First-principles data

Task: estimate the r²SCAN+rVV10, from the Fermi surface result for CuAg4Al8 (I4mm, No. 107).
Answer: mean intraband plasma frequency 6.75 eV

Q: What does r²SCAN, from the Fermi surface give for YRuB2 (Pnma, No. 62)?
A: The mean intraband plasma frequency is 2.13 eV.

Task: estimate the r²SCAN, from the Fermi surface result for CaOs2Si2 (I4/mmm, No. 139).
Answer: mean intraband plasma frequency 3.50 eV

Task: estimate the r²SCAN, from the Fermi surface result for Bi3Se4 (R-3m, No. 166).
Answer: mean intraband plasma frequency 2.90 eV

Q: What does r²SCAN+rVV10, from the Fermi surface give for La6Ge2I5Br2 (C2/m)?
A: The mean intraband plasma frequency is 1.62 eV.

Task: estimate the r²SCAN+rVV10, from the Fermi surface result for Gd2NiSb4 (P-4m2, No. 115).
Answer: mean intraband plasma frequency 3.59 eV

Task: estimate the r²SCAN, from the Fermi surface result for LuAuGe (P63mc, No. 186).
Answer: mean intraband plasma frequency 1.33 eV

Q: What does r²SCAN+rVV10, from the Fermi surface give for LuHf2Ru3Si3 (Amm2, No. 38)?
A: The mean intraband plasma frequency is 3.83 eV.